DFT results

| formula | symmetry | method | result |
|---|---|---|---|
| CsRb<sub>2</sub>Au<sub>3</sub> | P4/mmm, tetragonal | r²SCAN | cell volume V 215.0 Å³; number of formula units Z 1; volume per atom 35.84 Å³ |
| Dy<sub>7</sub>C<sub>2</sub>OI<sub>12</sub> | P-1, triclinic | r2SCAN+rVV10 | cell volume V 1495 Å³; number of formula units Z 2 |
| GaAl<sub>2</sub>InO<sub>6</sub> | R3, rhombohedral | LDA | unit cell volume (hexagonal axes) 289.1 Å³; number of formula units Z 3; volume per atom 9.637 Å³ |
| ScGeSe<sub>2</sub>I | I-4m2, tetragonal | SevenNet-l3i5 (machine-learned potential) | unit cell volume 314.3 Å³; number of atoms in the cell 10 |